Computed values

| Compound | Space group | Theory | Result | expt. |
|---|---|---|---|---|
| Os3H2C8O8S2 | C2/c | r2SCAN+rVV10 | energy above the hull (EAH) 188 meV per atom; cohesive energy Ec 5.92 eV/atom; density 4.08 g/cm³; formation energy with SOC -0.645 eV/atom | - |
| bonshtedtite (sodium iron carbonate phosphate) | - | r2SCAN+U | energy above the hull (EAH) 0.0 meV per atom; density 3.07 g/cm³ | density 3.05 g/cm³ (bonshtedtite, X-ray cell) |
| LuAsO4 | I41/amd | r2SCAN | energy above the hull (EAH) 0.0 meV per atom; cohesive energy Ec 5.67 eV/atom; density 6.91 g/cm³ | - |
| Cu2BeSiS4 | I-42m | r2SCAN | energy above the hull (EAH) 35 meV per atom; cohesive energy Ec 4.21 eV/atom; density 3.66 g/cm³ | - |